Computed values

r2SCAN+rVV10 run on amorphous Zr₀.₇₁Ti₀.₁₄Al₀.₀₉Hf₀.₀₆O₁.₉₅₅ (remark: a learned potential made the glass) finished: vibrational entropy at 300 K = 2.16 k_B per atom, zero-point energy per atom = 71.0 meV/atom
r2SCAN+rVV10 run on amorphous In68Ge19Zn13 oxide (remark: a learned potential made the glass) finished: vibrational entropy at 300 K = 2.63 k_B per atom, zero-point energy per atom = 63.8 meV/atom
r2SCAN+rVV10 run on amorphous Ge₀.₂₄As₀.₃Te₀.₂₆Se₀.₂ (remark: a learned potential made the glass) finished: vibrational entropy at 300 K = 5.03 k_B per atom, zero-point energy per atom = 25.4 meV/atom
r2SCAN+rVV10 run on amorphous Ge35Sb31Se25S9 (remark: a learned potential made the glass) finished: vibrational entropy at 300 K = 4.87 k_B per atom, zero-point energy per atom = 26.3 meV/atom
r2SCAN+rVV10 run on amorphous Si94Zr6 oxynitride with 28% N (remark: a learned potential made the glass) finished: vibrational entropy at 300 K = 1.54 k_B per atom, zero-point energy per atom = 105 meV/atom
r2SCAN+rVV10 run on amorphous Zr₀.₅₁Si₀.₄₉O₂ (remark: a learned potential made the glass) finished: vibrational entropy at 300 K = 2.01 k_B per atom, zero-point energy per atom = 85.6 meV/atom
r2SCAN meta-GGA run on amorphous Fe₀.₅₆Co₀.₂B₀.₁₆P₀.₀₈ (remark: a learned potential made the glass) finished: vibrational entropy at 300 K = 3.07 k_B per atom, zero-point energy per atom = 47.7 meV/atom
r2SCAN+rVV10 run on amorphous Ti₀.₅₆Ta₀.₃₇Lu₀.₀₇O₂.₁₅ (remark: a learned potential made the glass) finished: vibrational entropy at 300 K = 2.25 k_B per atom, zero-point energy per atom = 73.2 meV/atom
r2SCAN+rVV10 run on amorphous B₀.₆₂C₀.₀₉N₀.₂₉ (density 3.236 g/cm³) (remark: a learned potential made the glass; the glass is under strong stress) finished: vibrational entropy at 300 K = 0.577 k_B per atom, zero-point energy per atom = 150 meV/atom
r2SCAN meta-GGA run on amorphous Fe₀.₆₇Zr₀.₂B₀.₁₃ (remark: a learned potential made the glass) finished: vibrational entropy at 300 K = 3.50 k_B per atom, zero-point energy per atom = 41.1 meV/atom
r2SCAN meta-GGA run on amorphous Ni₀.₄₈B₀.₂₉P₀.₂₃ (remark: a learned potential made the glass) finished: vibrational entropy at 300 K = 2.71 k_B per atom, zero-point energy per atom = 59.1 meV/atom
r2SCAN+rVV10 run on amorphous SiAlOxNy (Si:Al = 55:45, O:N = 62:38) (remark: a learned potential made the glass) finished: vibrational entropy at 300 K = 1.47 k_B per atom, zero-point energy per atom = 101 meV/atom
r2SCAN+rVV10 run on amorphous SiSrOxNy (Si:Sr = 95:5, O:N = 52:48) (remark: a learned potential made the glass) finished: vibrational entropy at 300 K = 1.46 k_B per atom, zero-point energy per atom = 106 meV/atom
r2SCAN+rVV10 run on amorphous Zn₀.₆Al₀.₄O₁.₂ (remark: a learned potential made the glass) finished: vibrational entropy at 300 K = 2.31 k_B per atom, zero-point energy per atom = 72.7 meV/atom
r2SCAN+rVV10 run on amorphous Zr40La38Ba15Ge7 oxide (remark: a learned potential made the glass) finished: vibrational entropy at 300 K = 2.83 k_B per atom, zero-point energy per atom = 58.0 meV/atom
r2SCAN+rVV10 run on amorphous Hf₀.₆₃Ti₀.₂₇Ta₀.₁O₂.₀₅ (remark: a learned potential made the glass) finished: vibrational entropy at 300 K = 2.32 k_B per atom, zero-point energy per atom = 70.4 meV/atom
r2SCAN+rVV10 run on amorphous C-H (45 at.% H, balance C, density 2.090 g/cm³) (remark: a learned potential made the glass; the glass is under strong stress) finished: vibrational entropy at 300 K = 0.506 k_B per atom, zero-point energy per atom = 240 meV/atom
r2SCAN+rVV10 run on amorphous Zr58Ti30Si12 oxide (remark: a learned potential made the glass) finished: vibrational entropy at 300 K = 2.09 k_B per atom, zero-point energy per atom = 74.9 meV/atom
r2SCAN+rVV10 run on amorphous Si₀.₂₆C₀.₅₃N₀.₁₄O₀.₀₇ (density 2.955 g/cm³) (remark: a learned potential made the glass) finished: vibrational entropy at 300 K = 1.015 k_B per atom, zero-point energy per atom = 131 meV/atom
r2SCAN+rVV10 run on amorphous ZrLaHfOxNy (Zr:La:Hf = 37:36:27, O:N = 90:10) (remark: a learned potential made the glass) finished: vibrational entropy at 300 K = 2.65 k_B per atom, zero-point energy per atom = 61.3 meV/atom
r2SCAN+rVV10 run on amorphous Ge₀.₀₇Sb₀.₁₂Se₀.₈₁ (remark: a learned potential made the glass) finished: vibrational entropy at 300 K = 5.28 k_B per atom, zero-point energy per atom = 24.4 meV/atom
r2SCAN+rVV10 run on amorphous HfSiLaOxNy (Hf:Si:La = 52:32:16, O:N = 80:20) (remark: a learned potential made the glass) finished: vibrational entropy at 300 K = 2.30 k_B per atom, zero-point energy per atom = 77.6 meV/atom
r2SCAN+rVV10 run on amorphous Hf63Al37 oxide (remark: a learned potential made the glass) finished: vibrational entropy at 300 K = 2.15 k_B per atom, zero-point energy per atom = 75.2 meV/atom
r2SCAN+rVV10 run on amorphous Al₀.₄₇Hf₀.₃₅Si₀.₁₈O₁.₇₆₅ (remark: a learned potential made the glass) finished: vibrational entropy at 300 K = 1.94 k_B per atom, zero-point energy per atom = 84.6 meV/atom